First-principles data

| Formula | Symmetry | Theory | Result |
|---|---|---|---|
| Fd-3m ScNi2(100) on P42/nmc HfO2(001) | - | r²SCAN+rVV10 | shortest distance across 1.99 Å; interface dipole -0.0604 eV |
| MgCoCuO₄ | Imma, no. 74 | DFT-PBEsol | density of states within about 0.4 eV of the Fermi level 0.584 states/eV per atom; spin polarisation near the Fermi level -8.93 %; largest spin moment on one atom 0.373 μB |